DFT results

Within r2SCAN+rVV10, trigonal Sb4AsTe7 (space group P-3m1) is found to have an antimony 5s density of states at the Fermi energy per eV per antimony atom of 0.029, an antimony 5p density of states at the Fermi energy per eV per antimony atom of 0.39, an arsenic 4s density of states at the Fermi energy per eV per arsenic atom of 0.002, an arsenic 4p density of states at the Fermi energy per eV per arsenic atom of 1.11, a tellurium 5s density of states at the Fermi energy per eV per tellurium atom of 0.034 and a tellurium 5p density of states at the Fermi energy per eV per tellurium atom of 0.24. Within DFT-r2SCAN, rhombohedral Ba3Te2O9 (space group R-3c) (at 300 K) is found to have a median mean free path of heat-carrying phonons of 2.2 nm, a median v_g (heat carriers) of 1.8 km/s and a median phonon lifetime (heat-carrying modes) of 1.4 ps.